{"formula": "V2NbTa2C5", "sg": "R-3m", "case": "neutral Nb-on-V antisite, 40-atom cell, from the pure elements", "xc": "MACE-MPA-0 (machine-learned potential)", "energy of formation [eV]": -0.38}
{"formula": "rhombohedral Nb6LuCl18", "sg": "R-3", "case": "neutral Lu vacancy defect (Vac(Lu)), Lu-rich", "xc": "r2SCAN+rVV10", "energy of formation [eV]": 8.07}
{"formula": "rhombohedral Ag3Rb2FrSb2", "sg": "R-3m", "case": "neutral Ar in an interstitial position (Ar(i)), 32-atom cell, from the pure elements", "xc": "PET-MAD-S 1.6 (machine-learned potential)", "energy of formation [eV]": 1.89}
{"formula": "Nb4Ru5Zn", "sg": "P4/mmm", "case": "neutral Nb-on-Ru antisite (next to 8 Nb and 6 Ru), 40-atom cell, from the pure elements", "xc": "MACE-MPA-0 (machine-learned potential)", "energy of formation [eV]": -0.18}
{"formula": "orthorhombic TiHfSc14", "sg": "Amm2", "case": "neutral C in an interstitial position (C(i)), 32-atom cell, from the pure elements", "xc": "DFT-r2SCAN", "energy of formation [eV]": -1.55}
{"formula": "W2O4(PO4)", "sg": "P212121", "case": "neutral P vacancy, P-rich", "xc": "r2SCAN+U", "energy of formation [eV]": 5.76}
{"formula": "CdZn7Te8", "sg": "P3m1", "case": "neutral Te vacancy (site 8 of 8), 48-atom cell, from the pure elements", "xc": "DFT-PBEsol", "energy of formation [eV]": 3.06}
{"formula": "tetragonal Pt4Zr3Sb4", "sg": "I-42m", "case": "neutral Sb vacancy defect (Vac(Sb)) (8-fold site), 33-atom cell, from the pure elements", "xc": "DFT-r2SCAN", "energy of formation [eV]": 4.69}
{"formula": "monoclinic Gd2GeO5", "sg": "P2_1/c", "case": "neutral Ge vacancy defect (Vac(Ge)), Ge-rich", "xc": "DFT-r2SCAN", "energy of formation [eV]": 8.01}
{"formula": "orthorhombic Ga3Ba4Ge", "sg": "Pmm2", "case": "neutral Ga vacancy defect (Vac(Ga)) (site 1 of 3), 32-atom cell, from the pure elements", "xc": "r2SCAN+D3(BJ)", "energy of formation [eV]": 1.33}
{"formula": "famatinite Cu3SbS4", "case": "neutral Cu vacancy defect (Vac(Cu)), site 2a at 0 0 0, Cu-rich", "xc": "DFT-r2SCAN", "energy of formation [eV]": 0.66}
{"formula": "In2Ga2P3As", "sg": "P1", "case": "neutral Ga vacancy (site 4 of 4), 32-atom cell, from the pure elements", "xc": "DFT (LDA)", "remark": "doubtful: it includes the strain energy of another functional's geometry", "energy of formation [eV]": 3.77}
{"formula": "WMoSeTe3", "sg": "Pmm2", "case": "neutral Te vacancy (site 3 of 3), 24-atom cell, from the pure elements", "xc": "rev-vdW-DF2", "remark": "doubtful: it includes the strain energy of another functional's geometry", "energy of formation [eV]": 2.38}
{"formula": "monoclinic Ta4PdCo2Se12", "sg": "C2/m", "case": "neutral Co vacancy defect (Vac(Co)), Co-rich", "xc": "r2SCAN+rVV10", "energy of formation [eV]": 2.01}
{"formula": "linzhiite (FeSi2)", "case": "neutral Si vacancy defect (Vac(Si)), Si-rich", "xc": "DFT-r2SCAN", "energy of formation [eV]": 1.27}
{"formula": "trigonal Ga2Hf8C3N3", "sg": "P-3m1", "case": "neutral H in an interstitial position (H(i)), 48-atom cell, from the pure elements", "xc": "DFT-r2SCAN", "energy of formation [eV]": -0.06}
{"formula": "tetragonal WTa2ZrC4", "sg": "I-4m2", "case": "neutral W vacancy defect (Vac(W)), 32-atom cell, from the pure elements", "xc": "PET-OMat-S (machine-learned potential)", "energy of formation [eV]": 2.19}
{"formula": "orthorhombic VTi2ZrN4", "sg": "F222", "case": "neutral antisite Ti on the vanadium sublattice (Ti(V)), 32-atom cell, from the pure elements", "xc": "DFT-PBEsol", "energy of formation [eV]": -1.74}
{"formula": "tetragonal Ga4In3ZnBa2", "sg": "P-4m2", "case": "neutral In vacancy defect (Vac(In)) (4-fold site), 30-atom cell, from the pure elements", "xc": "DFT-HSE06", "remark": "doubtful: it includes the strain energy of another functional's geometry", "energy of formation [eV]": 1.29}
{"formula": "monoclinic Rh9Y2Ca", "sg": "C2/m", "case": "neutral C in an interstitial position (C(i)), 36-atom cell, from the pure elements", "xc": "DFT-r2SCAN", "energy of formation [eV]": 1.18}
{"formula": "monoclinic Ca14Ti13O39H4", "sg": "Pm", "case": "neutral Ti vacancy defect (Vac(Ti)), Ti-rich", "xc": "r2SCAN+U", "energy of formation [eV]": 2.34}
{"formula": "orthorhombic LiGe2N3", "sg": "Cmc2_1", "case": "neutral N vacancy defect (Vac(N)), N-rich", "xc": "DFT-r2SCAN", "energy of formation [eV]": 2.23}
{"formula": "orthorhombic Mg5Se4S", "sg": "Immm", "case": "neutral Se vacancy defect (Vac(Se)), site 4j at 0.5 0 0.3, Se-rich", "xc": "DFT-r2SCAN", "energy of formation [eV]": 4.42}
{"formula": "BaCaCuAl", "sg": "R3m", "case": "neutral Cu vacancy, 28-atom cell, from the pure elements", "xc": "TM", "remark": "doubtful: it includes the strain energy of another functional's geometry", "energy of formation [eV]": 0.85}